DFT results

## low quartz (silica), As dopant on a Si site adjacent to a C dopant on an O site
HSE results
remark: As_Si–C_O(+4) may not be converged; As_Si–C_O can rearrange into a lower defect; the host may rearrange around As_Si–C_O(+2); the host may rearrange around As_Si–C_O(+4)
transition level above valence band (+4/+2): 0.54 eV
transition level below conduction band (+4/+2): 7.24 eV